Computed values

When Pt3Cu4Zn in Immm, orthorhombic is calculated with Eliashberg theory (on r²SCAN's linear response, with PBEsol's spin-orbit correction), the linear specific heat coefficient γel (r2SCAN, incl. any SOC correction) is 7.14 mJ/(mol K²), the anisotropic Eliashberg Tc (r2SCAN, with any spin-orbit correction) is 0.0 K, the total EPC strength is 0.17, the isotropic Eliashberg Tc is 0.0 K, the λ × mean-squared phonon energy from r2SCAN (SOC correction included, if any) is 35 meV² and the α²F-weighted log-average phonon energy from r2SCAN, including any correction for SOC is 11.8 meV.
When Ag2ZnAlF7 in Imma, orthorhombic is calculated with DFT-HSE06, the calculated smallest direct gap is 3.92 eV and the calculated band gap including spin-orbit coupling is 3.81 eV.
When the (110) face of NiCuGe2 in Pmma, orthorhombic (spin-restricted) is calculated with DFT-r2SCAN, the surface energy per unit area is 1.08 J m-2.
We ran MACE-MPA-0 (machine-learned potential) on Sr2CdO2ClBr in I4mm and found that its wavenumber of the lowest-lying optical phonon at the Brillouin zone centre (negative if imaginary) is 39.77 cm⁻¹.
When InP(100) with an AlInAs2(001) [zincblende (100)] overlayer, coincidence cell 2 is calculated with r²SCAN+rVV10, the closest atomic contact across the interface is 2.41 Å.
When Pd2AlIn3 in Pn-3m is calculated with PET-OMAD-S (machine-learned potential), the Voigt–Reuss–Hill shear modulus is 24.32 GPa, the Young's modulus E in the Hill approximation is 67.06 GPa, the maximum phonon frequency at Γ (simulation cell) is 206.7 cm⁻¹, the mixing energy relative to PdAl2 and PdIn2 in the Fm-3m structure is 48.25 meV/atom, the ν_VRH is 0.379 and the polycrystalline longitudinal elastic wave velocity vl is 3.965 km/s.
When Cd32SnSe23S8 in Cm is calculated with HSEsol (remark: the magnetic order is undecided), the maximum magnetic moment on an individual atom is 0.33 Bohr magnetons and the μ_0M_s is 0.01 T.
When C14H22O4 in P2_1, monoclinic is calculated with r²SCAN+rVV10, the nearest-neighbour bond length d(C–H) is 1.09 Å and the nearest-neighbour bond length d(C–O) is 1.40 Å.